{"formula": "TiNbSe4", "sg": "P2/m", "xc": "rVV10", "volume of the conventional unit cell [Å³]": 135.5, "number of formula units Z": 1}
{"formula": "Nb2Co3Ni3", "sg": "C222", "xc": "MS0", "volume of the conventional unit cell [Å³]": 194.2, "number of formula units Z": 2}
{"formula": "WCrN2", "sg": "P-3m1", "xc": "SevenNet-0 (machine-learned potential)", "volume of the conventional unit cell (Z = 1) [Å³]": 37.56}
{"formula": "BaMg2PtGa", "sg": "P4/mmm", "xc": "r²SCAN", "volume of the conventional unit cell [Å³]": 127.7, "number of atoms in the cell": 5}
{"formula": "CsK3Li2Sb2", "sg": "Pm", "xc": "PET-MAD-S 1.6 (machine-learned potential)", "volume of the conventional unit cell (8 atoms) [Å³]": 300.3}
{"formula": "La6AlSn", "sg": "P4/mmm", "xc": "GGA-PBEsol", "volume of the conventional unit cell [Å³]": 237.4, "number of atoms in the cell": 8}
{"formula": "Ir4Rh4Zn4Al3In", "sg": "P-42m", "xc": "HSE", "volume of the conventional unit cell (16 atoms) [Å³]": 220.0}
{"formula": "Zr3Ni4BiAsSb2", "sg": "I222", "xc": "SevenNet-0 (machine-learned potential)", "volume of the conventional unit cell (Z = 2) [Å³]": 445.8}